Calculated properties

Ca2MnO3 (P-3m1) by PET-OMat-S (machine-learned potential) -> volume of the conventional unit cell (6 atoms) 78.96 Å³
MgSnI₄ (P3̄m1) by r2SCAN+rVV10 -> volume of the unit cell 447.1 Å³, number of atoms in the cell 12, volume per atom 37.26 Å³
TaW₃Ni₂ (Fmm2) by PBEsol -> cell volume V 340.3 Å³, number of atoms in the cell 24
WPtRh (I4mm) by MACE-MPA-0 (machine-learned potential) -> unit-cell volume (Z = 2) 92.25 Å³
Cd₄HgZnTe₆ (P3m1) by PBEsol -> unit cell volume (12 atoms) 399.0 Å³
CuFeF₆ (P2₁/c) by r2SCAN+U -> cell volume V 195.0 Å³, number of atoms in the cell 16, volume per atom 12.19 Å³
RbPO₃ (P2₁/c) by r2SCAN+rVV10 -> unit cell volume (Z = 4) 321.4 Å³
HfTiV₂Si₄ (Pmmm) by PBEsol -> cell volume V 112.5 Å³, number of formula units Z 1, volume per atom 14.06 Å³
LiYAuIn (F4̄3m) by LDA -> volume of the unit cell 299.0 Å³, number of formula units Z 4, volume per atom 18.69 Å³
θ-TaN (P-6m2) by PBEsol -> volume of the conventional unit cell 21.31 Å³, number of atoms in the cell 2
CaGa2 (P63/mmc) by LDA -> conventional cell volume (6 atoms) 117.3 Å³
In₃Tl₃AlAs₇ (R3m) by MACE-MPA-0 (machine-learned potential) -> cell volume (hexagonal axes, 42 atoms) 1234 Å³
Hf3ZrB4 (Cm) by MACE-MPA-0 (machine-learned potential) -> cell volume V 206.4 Å³, number of formula units Z 2
ZrSi₇C₃Ge₅ (R3m) by PBEsol -> cell volume V (hexagonal axes) 841.4 Å³, number of formula units Z 3, volume per atom 17.53 Å³
CrF₄ (Imm2) by r2SCAN+U -> cell volume V (30 atoms) 476.4 Å³
HgF (I4/mmm) by HSE06+D3 -> unit cell volume (8 atoms) 153.6 Å³
TaNb₂P₃ (P3̄m1) by PBE -> volume of the conventional unit cell (Z = 1) 97.68 Å³
GeSc₂SeTe₃ (Imm2) by r²SCAN -> volume of the conventional unit cell (14 atoms) 393.3 Å³
Sr₂La₂Ag₂Se₅S (C2/m) by PET-OMAD-S (machine-learned potential) -> volume of the unit cell 642.0 Å³, number of formula units Z 2
CaCd₂ZnO₄ (P2/m) by r²SCAN -> cell volume V (Z = 1) 99.36 Å³, volume per atom 12.42 Å³
YGaAl2N4 (P3m1) by revPBE -> unit cell volume 104.1 Å³, number of formula units Z 1, volume per atom 13.01 Å³
Cu₂SiTe₂S (Cmc2₁) by r²SCAN -> volume of the conventional unit cell (Z = 4) 546.7 Å³
CaLaPd (Cmcm) by r2SCAN+rVV10 -> unit cell volume 374.8 Å³, number of formula units Z 4
Pb₂Cd₂S₃Se (R3m) by r²SCAN -> cell volume V (hexagonal axes, 24 atoms) 576.2 Å³
Mn₃NbZn₈ (P3m1) by PBEsol -> volume of the conventional unit cell (Z = 1) 164.6 Å³, volume per atom 13.72 Å³
B11 TiAg (P4/nmm) by r²SCAN -> unit cell volume 68.51 Å³, number of atoms in the cell 4, volume per atom 17.13 Å³
TlCu₂SbS₄ (C222₁) by HSE06 -> unit-cell volume 708.8 Å³, number of atoms in the cell 32, volume per atom 22.15 Å³
Li2In2SiSe4 (Ibam) by r2SCAN+rVV10 -> unit cell volume 892.1 Å³, number of atoms in the cell 36
V₂MoO₇ (P1̄) by r2SCAN+U -> cell volume (30 atoms) 369.9 Å³, volume per atom 12.33 Å³
Sr2IrRuFe2Ge4 (C222) by HSE06 -> conventional cell volume 376.6 Å³, number of atoms in the cell 20, volume per atom 18.83 Å³
TlAlPAs (I41md) by PBEsol+D3 -> unit-cell volume 318.3 Å³, number of atoms in the cell 16
Mn₃Pb (Fm3̄m) by HISS (remark: not the ground state) -> cell volume 353.2 Å³, number of formula units Z 4, volume per atom 22.07 Å³